Within LDA, YAg (space group Pm-3m) is found to have a cell volume V of 44.29 Å³ and a number of atoms in the cell of 2. Within rVV10, Hf3ZrS5Te3 (space group P3m1) is found to have a cell volume V of 310.6 Å³ and a number of atoms in the cell of 12. Within r²SCAN, Ca₂Cu₉Au intermetallic (space group Imm2, no. 44) is found to have a cell volume V of 367.7 Å³ and a number of atoms in the cell of 24. Within r²SCAN, Zr₆RuOs₂ intermetallic (space group I4/mmm, no. 139) is found to have a cell volume V (18 atoms) of 344.5 Å³ and a volume per atom of 19.14 Å³.